Calculated properties

* orthorhombic WMg$_{3}$N$_{3}$ (Cmcm), at 300 K: r²SCAN 3rd-order/2nd-order force ratio in percent for thermal displacements with classical statistics 16, percentage of the inverse lifetime of heat-carrying phonons due to four-phonon collisions 5, 100 × κ$_{C}$/(κ$_{P}$ + κ$_{C}$) 3
* Ba6ZrO8 (Fm-3m), at 300 K: r²SCAN cutoff frequency for 50% of the phonon heat transport in 100 nm grains 56 cm^-1, cutoff frequency for 90% of the phonon heat transport in 100 nm grains 307 cm^-1
* tetragonal Ni$_{2}$SrP$_{2}$ (I4/mmm), isolated Mg solute atom: r²SCAN (remark: it replaces Ni; with a chemical potential of -0.71 eV for the replaced atom) heat of solution with respect to the pure elemental solute -0.20 eV
* monoclinic NbGdO$_{4}$ (C2/c), Ta$_{\mathrm{Gd}}$ center, 1 in 4: mBEEF net spin magnetization integrated over the cell 21 Bohr magnetons, largest local spin magnetic moment μ$_{spin}$ 6.819 Bohr magnetons
* La3Mn2N6 (I4/mmm): r²SCAN ε$_{2}$ at 0.5 eV excluding the intraband (Drude) term 18, ε$_{2}$ at 0.75 eV excluding the intraband (Drude) term 9.2, ε$_{2}$ at 1 eV excluding the intraband (Drude) term 3.8, ε$_{2}$ at 1.25 eV excluding the intraband (Drude) term 4.7, ε$_{2}$ at 1.5 eV excluding the intraband (Drude) term 6.2, ε$_{2}$ at 2 eV excluding the intraband (Drude) term 7.7
* tetragonal AlMo$_{2}$W (P4$_{2}$/mmc): HSE calculated band-gap energy 0.0 eV
* orthorhombic Al$_{3}$ScC$_{3}$ (Pnma), start: r²SCAN: G0W0@r²SCAN lowest direct r2SCAN+G0W0 bandgap 1.16 eV, lowest direct bandgap relative to the fundamental bandgap (one-shot GW from r2SCAN) 0.10 eV
* Ti2RhAl (F-43m): r²SCAN Ti 3d electron count per atom (filled states) 2.9, centroid of the occupied Ti 3d PDOS (E$_{F}$ = 0) -1.57 eV, Rh 4d electron count per atom (filled states) 8.3, centroid of the occupied Rh 4d PDOS (E$_{F}$ = 0) -2.99 eV, Al 3p electron count per atom (filled states) 2.6, centroid of the occupied Al 3p PDOS (E$_{F}$ = 0) -2.70 eV
* rhombohedral Be$_{3}$YAs$_{3}$ (R$\bar{3}$): r²SCAN EFG V$_{zz}$ (Y) -1.21 ×10²¹ V/m², asymmetry parameter of the electric field gradient at Y 0.00, EFG V$_{zz}$ (Be) -0.102 ×10²¹ V/m², asymmetry parameter of the electric field gradient at Be 0.29, Be quadrupolar coupling magnitude 0.130 MHz, max. NQR freq. (Be) 0.066 MHz
* monoclinic SnSSe (C2/c), 2D form, 2 layers: rVV10 valence band maximum below the vacuum level 6.4 eV
* Cu2InGaSe4 (I-42m), electrons: HSE06 + SOC maximum power factor divided by relaxation time at 300 K 1.4 ×10¹⁰ W/(m K² s), maximum power factor divided by relaxation time at 600 K 6.0 ×10¹⁰ W/(m K² s), maximum power factor divided by relaxation time at 900 K 14 ×10¹⁰ W/(m K² s)
* orthorhombic Sn$_{2}$Ca$_{7}$GeN$_{2}$ (Cmmm), Va$_{\mathrm{Ca}}^{0}$ center (site 2 of 4), 24-atom cell, from the pure elements: r²SCAN+SOC (remark: doubtful: it includes the strain energy of another functional's geometry) formation enthalpy 2.8 eV
* monoclinic Hf$_{6}$CN$_{5}$ (C2/m): r²SCAN G 177 GPa, modulus of elasticity 436 GPa
* monoclinic InAu$_{2}$Sb (Pm): r²SCAN N(E) within ~0.4 eV of E$_{F}$ 0.388 states/eV per atom
* monoclinic InAs$_{2}$O$_{6}$ (Cc): HSE calculated band-gap energy 3.8 eV
* X1-Tm$_{2}$SiO$_{5}$: r²SCAN one-dimensional rms displacement of Tm atoms at 0 K 0.030 Å, one-dimensional rms displacement of Si atoms at 0 K 0.039 Å, one-dimensional rms displacement of O atoms at 0 K 0.055 Å
* TaNi6Sn (P4/mmm), -1% biaxial strain in the (110) plane: r²SCAN lowest ω$_{opt}$(Γ) (< 0 if imaginary) 120.4 cm^-1
* monoclinic CuPt$_{2}$S$_{4}$ (P2/m), Zn$_{\mathrm{Cu}}$ center, 1 in 4: HSE substitution energy -0.1 eV
* SnGeTe2 (R3m), sheet, 1 layer: rev-vdW-DF2 cleavage energy E$_{cl}$ 0.5 J m-2
* Z-phase CrNbN, +1.6% biaxial strain in the (100) plane: revTPSS N(E) within ~0.2 eV of E$_{F}$ 0.370 states/eV per atom
* orthorhombic VNa$_{2}$Br$_{4}$ (Cmmm): HSE calculated band-gap energy 3.9 eV
* monoclinic CuLaTeS (P2$_{1}$/c), Zr$_{\mathrm{La}}$ center, in the growth that favours it most: r²SCAN with HSE06 band edges (remark: further charges may be stable) defect formation enthalpy with the Fermi energy at midgap 1.14 eV
* Ni7Si (Fm-3m), (100) surface: GGA-PBEsol E$_{surf}$ 2.6 J m-2
* triclinic C$_{8}$H$_{11}$ClOPtS (P$\bar{1}$): r²SCAN+rVV10 mean net atomic charge of Pt from Bader analysis 0.38 e, mean net atomic charge of H from Bader analysis 0.08 e, mean net atomic charge of C from Bader analysis -0.11 e, mean net atomic charge of O from Bader analysis -1.34 e, mean net atomic charge of S from Bader analysis 1.42 e, mean net atomic charge of Cl from Bader analysis -0.51 e
* monoclinic Ga$_{2}$O$_{3}$, Fe$_{\mathrm{Ga}}$-Li$_{\mathrm{Ga}}$ complex: HSE complex binding energy for Fermi level at the host's own trapped hole's level (> 0 is attractive) 0.06 eV, complex binding energy for Fermi energy at mid-gap (> 0 is attractive) 0.09 eV, complex binding energy for Fermi energy at the conduction band edge (> 0 is attractive) -0.30 eV, complex binding energy for neutral pair from neutral constituents (> 0 is attractive) 0.24 eV
* RbNaSnO3 (C2/c): r²SCAN minimum Sn–O interatomic distance 1.93 Å, minimum Na–O interatomic distance 2.27 Å, minimum Rb–O interatomic distance 2.90 Å
* Sr4Cu3In (Pmm2): r²SCAN ε$_{2}$ at 0.5 eV excluding the intraband (Drude) term 69, ε$_{2}$ at 0.75 eV excluding the intraband (Drude) term 45, ε$_{2}$ at 1 eV excluding the intraband (Drude) term 26, ε$_{2}$ at 1.25 eV excluding the intraband (Drude) term 19, ε$_{2}$ at 1.5 eV excluding the intraband (Drude) term 16, ε$_{2}$ at 2 eV excluding the intraband (Drude) term 8.4
* C12H24Ca2CoN6O24 (P-1): r²SCAN+U+rVV10 E$_{hull}$ 239 meV per atom, calculated density 1.98 g cm⁻³
* CaPt5Ge2 (Immm): r²SCAN average volume per atom 17 A^3/atom
* tetragonal Pt$_{4}$PdRu (P4/mmm): r²SCAN E$_{form}$ 0.0 eV per atom
* monoclinic P$_{2}$Te$_{2}$O$_{9}$ (Cc), electron carriers: r²SCAN + SOC (remark: The electrons are so heavy that they may hop rather than move in bands, which the calculation assumes) thermopower at 300 K for a doping level of 1e+18 cm⁻³ -699 μV K⁻¹, thermopower at 300 K for a doping level of 1e+19 cm⁻³ -501 μV K⁻¹, thermopower at 300 K for a doping level of 1e+20 cm⁻³ -304 μV K⁻¹, thermopower at 300 K for a doping level of 1e+21 cm⁻³ -121 μV K⁻¹
* amorphous Si$_{0.286}$B$_{0.414}$N$_{0.3}$:H (30 at.% H, 1.978 g/cm3): r²SCAN+rVV10 (remark: a learned potential made the glass; this method failed its lab check; its conductivities tend to be low) diffuson thermal conductivity (Allen-Feldman) at 300 K 0.709 W/m-K, 300 K thermal diffusivity 0.373 mm²/s